{"compound": "UCu4Ag", "space_group": "F-43m", "method": "r2SCAN", "energy above hull [meV/atom]": 0.0, "cohesive energy [eV/atom]": 3.99, "states at Fermi level [per eV per atom]": 0.64, "unenhanced Sommerfeld coefficient [mJ/(mol K²)]": 9.12, "density [g/cm³]": 10.93, "formation energy with spin-orbit coupling [eV/atom]": -0.015, "experiment": "Sommerfeld coefficient = 310.2 mJ/(mol K²)"}